Simulation summary

AuGd3O6 in P-1, no. 2, at T = 600 K
functional: r2SCAN meta-GGA
lattice thermal conductivity along the a axis within a single 100 nm grain: 2.2 W/mK
κL ∥ b (within one 100 nm grain): 2.5 W/mK
intragranular κ_lat along the c axis (grain size 100 nm): 2.0 W/mK

IrOsTi3 in C2/m, no. 12
functional: DFT (PBEsol)
magnetic moment per atom: 0.0 μB per atom

Ga3AuPt4Y2 in P-4m2, no. 115
functional: r2SCAN meta-GGA
formation energy from the elements: -1.0 eV atom⁻¹

PtZrSi in F-43m, no. 216, carriers: holes
functional: PBEsol, with the gap widened to HSE06's
ε∞ (scissor-corrected to the HSE06 gap): 14.8
static relative permittivity εr with the bandgap opened to match HSE06: 18.9

Cu2RhMg6 in P-3m1, no. 164
functional: r2SCAN meta-GGA
minimum magnesium–rhodium bond distance d_min: 2.56 Å
minimum magnesium–copper bond distance d_min: 2.70 Å

C6H4PbS2 in P21/c
functional: r2SCAN+rVV10
stiffness matrix element C44: 6.3 GPa
stiffness matrix element C55: 10.6 GPa
stiffness matrix element C66: 12.7 GPa
stiffness matrix element C15: 0.1 GPa
stiffness matrix element C25: 3.7 GPa
stiffness matrix element C35: 18.3 GPa

ordered LaFeGe0.5Si0.5 in P4mm, no. 99
functional: r2SCAN meta-GGA
bulk modulus: 66 GPa

LaNiZn2 in Cmcm
functional: r2SCAN meta-GGA
bare Drude plasma energy: 4.08 eV
minimum principal-axis bare plasma energy ħω_p,min: 3.09 eV
lowest plasmon energy: 12.20 eV
percentage of solar radiation absorbed by an opaque slab: 41 %
luminous transmittance of a 10 nm thick film: 19 %
hyperbolic bandwidth: 0.00 eV

SnSb in Pmna, no. 53
functional: N12
DOS within ~0.4 eV of EF: 0.485 states/eV per atom

ScAgZn4 in F-43m
functional: r2SCAN meta-GGA
Sc 3d projected DOS at the Fermi level (states/eV per Sc atom): 1.62
Ag 4d projected DOS at the Fermi level (states/eV per Ag atom): 0.11
Zn 3d projected DOS at the Fermi level (states/eV per Zn atom): 0.013

SnBa5S6 in C2/m, no. 12
functional: HSE06 hybrid DFT
shortest center-to-vertex distance in the Ba coordination polyhedron: 3.142 Å
longest Ba–neighbour distance in the first coordination sphere: 3.259 Å

PtF2 in P42/mnm, no. 136, at the lattice parameters of NiF2
functional: HSE06 hybrid DFT
remark: doubtful: a missing or small moment may come from starting with too little spin, or none
calculated bandgap: 0.0 eV

CaAgNa2F6 in P1, no. 1
functional: HSE06 hybrid DFT
calculated smallest direct gap: 2.92 eV

ordered Sn0.875Ge0.125O2 in Immm, no. 71, nitrogen atom occupying an oxygen lattice site (N(O)), 8l site at (0, 0.19, 0.38)
functional: HSE06 hybrid DFT
remark: further charges may be stable
(0/1-) level relative to the valence band maximum: 2.46 eV
(0/1-) level's depth below the conduction band minimum: 0.37 eV

F as an interstitial at the interface of C49-TiSi2(010) on Si0.5Ge0.5(001), 1.62×10¹⁴ per cm²
functional: HSE06 hybrid DFT
remark: another sort of site lies lower; an idealized interface; the same calculation in r2SCAN failed its lab check
Schottky barrier height for electrons: 0.51 eV
hole Schottky barrier height: 0.42 eV

crystalline TaVN2 on amorphous Al2O3 with 4.5 O/nm² between them
functional: r2SCAN with HSE06 band edges
remark: a learned potential made the glass; doubtful
EF − Ev at the interface: 2.967 eV

Sn3AlTi5 in P63/mcm, no. 193
functional: r2SCAN meta-GGA
mean Bader charge on titanium atoms: 1.01 e
mean Bader charge on aluminum atoms: -0.71 e
mean Bader charge on tin atoms: -1.45 e

LuCsO2 in P63/mmc, no. 194, at the lattice parameters of RbLuO2
functional: r2SCAN meta-GGA
static dielectric constant: 13

AgZn2InS4 in I-42m
functional: r2SCAN meta-GGA
in-plane (ab) hole effective mass: 0.79 mₑ
effective hole mass along the crystallographic c axis: 1.0 mₑ

C18H14ClF3O2 in P21, no. 4
functional: r2SCAN+rVV10
E_hull: 232 meV/atom
cohesive energy: 5.07 eV atom⁻¹
volumetric mass density: 1.54 g cm⁻³

ZnNa2SiO4 in Pc, no. 7
functional: r2SCAN meta-GGA
average Na vibrational frequency ωav: 208 1/cm
average Zn vibrational frequency ωav: 191 1/cm
average Si vibrational frequency ωav: 582 1/cm
average O vibrational frequency ωav: 475 1/cm

ZnFeF5·2H2O in Imma
functional: r2SCAN+U
magnetic transition temperature (MFA): 168 K
Curie–Weiss θ: -172 K
magnon energy bandwidth: 17 meV
maximum spin wave speed c_max: 9.7 km s⁻¹
minimum spin-wave velocity: 1.4 km s⁻¹
measured: ZnFeF5(H2O)2 (phase not stated): Curie-Weiss temperature -182 K (powder, Curie-Weiss fit 200-300 K, magnetic susceptibility)

IrLaO5 in P-1, no. 2, neutral vacancy on the lanthanum sublattice (V(La)), lanthanum chemical potential at its upper limit
functional: r2SCAN meta-GGA
unrelaxed E_form: 13.44 eV

ordered Cd0.5Zn0.5S0.25Se0.75 in P3m1, no. 156
functional: HSE06 hybrid DFT
unit-cell parameter a: 4.133 Å
unit-cell parameter c: 13.61 Å
volumetric mass density: 5.152 g cm⁻³
average distance from each atom to its closest neighbor: 2.489 Å

SrRhOsO6 in P312
functional: r2SCAN shifted to the HSE06 gap
calculated absorption threshold measured from the band-gap energy: 0.31 eV
direct-transition absorption onset at α = 10 × 10⁴ cm⁻¹: 1.53 eV
linear absorption coefficient (direct transitions, 589 nm): 39 per μm
ideal PCE at 0.5 μm absorber thickness (direct transitions only): 25.1 %

Li2AgAs in P63/mmc
functional: HSEsol
calculated bandgap: 0.0 eV

Ca3AgIn3Sn2 in P-62m
functional: r2SCAN meta-GGA
bare Drude plasma energy: 3.23 eV
minimum principal-axis bare plasma energy ħω_p,min: 3.05 eV
lowest plasmon energy: 11.61 eV
−ε′/ε″ (633 nm): 0.29
percentage of solar radiation absorbed by an opaque slab: 40 %
luminous transmittance of a 10 nm thick film: 19 %

C4H3BrN2 in P21/c, no. 14
functional: r2SCAN+rVV10 shifted to the HSE06 gap
static refractive index n(0): 1.83
high-frequency dielectric constant: 3.34
589 nm refractive index: 1.87
static electronic birefringence: 0.429
birefringence at a wavelength of 589 nm: 0.471
Vd: 25

CoMn2Ti2S8 in C2/m
functional: r2SCAN meta-GGA
shear modulus G: 36.2 GPa
E: 91.0 GPa
Poisson's coefficient ν: 0.26
volumetric mass density: 3.79 g cm⁻³
B: 61.3 GPa
Ranganathan–Ostoja-Starzewski anisotropy index: 0.47

amorphous As22Ge29S22Se27
functional: r2SCAN+rVV10
remark: a learned potential made the glass
specific mass: 4.01 g cm⁻³

VTi3Zr2O2 in Imm2, no. 44, -1.2% strain applied along the [010] axis
functional: PET-MAD-S 1.6 (machine-learned potential)
atomic volume: 14 Å³ per atom

H8TiP2F6 in P-3m1, no. 164
functional: SevenNet-l3i5+D3(BJ) (machine-learned potential)
minimum optical phonon frequency ω_min at the Γ point (imaginary modes negative): 39.74 1/cm